Calculated properties

r²SCAN+D3(BJ) run on cadmium pyrovanadate (Cd2V2O7) in C2/m, no. 12 finished: unit-cell volume = 305.9 Å³, number of atoms in the cell = 22, volume per atom = 13.90 Å³
HSE06 run on Sr2Ge3S8 in C2/m, no. 12 finished: conventional cell volume (26 atoms) = 599.7 Å³
SevenNet-0 (machine-learned potential) run on AuZrAsO5 in C2/c, no. 15 finished: cell volume V = 494.1 Å³, number of atoms in the cell = 32
r²SCAN+rVV10 run on NbBO4 in I41/amd finished: unit cell volume = 211.7 Å³, number of atoms in the cell = 24, volume per atom = 8.820 Å³
PBE+D3(BJ) run on TiSSe in P3m1, no. 156 finished: unit cell volume = 58.11 Å³, number of formula units Z = 1
LDA run on indium gallium antimonide InGa2Sb3 in Imm2, no. 44 finished: volume of the unit cell = 356.0 Å³, number of atoms in the cell = 12
PBEsol run on TlLiZnS2 in I-4m2 finished: unit-cell volume (10 atoms) = 198.3 Å³
r2SCAN run on monoclinic HfO2 in P21/c finished: volume of the unit cell (Z = 4) = 138.5 Å³
PET-MAD-S 1.6 (machine-learned potential) run on Ti3CAs in Cmcm, no. 63 finished: volume of the conventional unit cell = 274.5 Å³, number of formula units Z = 4
rev-vdW-DF2 run on ScSF in P4/nmm, no. 129 finished: unit-cell volume (6 atoms) = 82.01 Å³
N12 run on NbAsP in Cm, no. 8 finished: volume of the conventional unit cell (12 atoms) = 193.2 Å³
MACE-MPA-0+D3(BJ) (machine-learned potential) run on LuSbO4 in I4_1/amd, no. 141 finished: cell volume V (Z = 4) = 337.6 Å³, volume per atom = 14.06 Å³
r2SCAN run on SrSn2Bi2 in R-3m finished: unit cell volume (hexagonal axes, Z = 3) = 517.4 Å³
r²SCAN+rVV10 run on CeOBr2 in P2_1/m, no. 11 finished: unit cell volume = 197.4 Å³, number of atoms in the cell = 8
r2SCAN run on Ag5Al in Pmmn finished: cell volume (Z = 2) = 202.4 Å³
PBEsol run on titanium molybdenum nitride TiMoN2 in P-6, no. 174 finished: unit cell volume = 123.8 Å³, number of formula units Z = 3, volume per atom = 10.31 Å³
SevenNet-l3i5+D3(BJ) (machine-learned potential) run on Rb2NaScF6 in Fm-3m finished: unit-cell volume (40 atoms) = 646.3 Å³
PET-OMAD-S (machine-learned potential) run on A15 V3Si in Pm-3n finished: unit-cell volume (8 atoms) = 100.1 Å³
EAM (force field) run on intermetallic CoPdNi2 in P-6m2, no. 187 finished: cell volume (Z = 1) = 48.60 Å³
r2SCAN run on potassium lanthanum tin oxide KLaSn2O6 in P4/mmm, no. 123 finished: unit cell volume (10 atoms) = 134.3 Å³
r2SCAN run on willemite-II silicon nitride finished: volume of the conventional unit cell = 267.4 Å³, number of atoms in the cell = 28
r2SCAN run on Sc2SiSe in R-3m, no. 166 finished: cell volume V (hexagonal axes, Z = 3) = 248.6 Å³, volume per atom = 20.72 Å³
r2SCAN run on calcium magnesium molybdenum oxide CaMg2MoO6 in R3, no. 146 finished: unit-cell volume (hexagonal axes, 30 atoms) = 333.6 Å³
r2SCAN run on BaBiO2Cl in I4mm finished: cell volume V = 217.9 Å³, number of formula units Z = 2, volume per atom = 21.79 Å³
LDA run on lithium vanadium oxide Li8VO6 in R-3, no. 148 finished: volume of the unit cell (hexagonal axes, Z = 3) = 351.1 Å³
SevenNet-0 (machine-learned potential) run on rutile TiO2 in P42/mnm finished: unit cell volume = 64.21 Å³, number of atoms in the cell = 6
r2SCAN run on strontium cadmium oxide SrCd3O4 in Pm-3m, no. 221 finished: cell volume V (Z = 1) = 112.1 Å³
rev-vdW-DF2 run on Bi4Se3SCl4 in Pm, no. 6 finished: unit cell volume = 331.3 Å³, number of formula units Z = 1, volume per atom = 27.61 Å³
HSE06 run on LiAlSe2 in Cm finished: unit-cell volume (8 atoms) = 184.8 Å³
r2SCAN run on IrPdGe2 in Pmn21 finished: unit cell volume (8 atoms) = 126.2 Å³, volume per atom = 15.78 Å³
WC run on wurtzite CdSe in P63mc finished: unit cell volume = 113.6 Å³, number of formula units Z = 2
PET-OMAD-S (machine-learned potential) run on lanthanum palladium silicide LaPd2Si2 in I4/mmm, no. 139 finished: unit cell volume = 177.1 Å³, number of atoms in the cell = 10, volume per atom = 17.71 Å³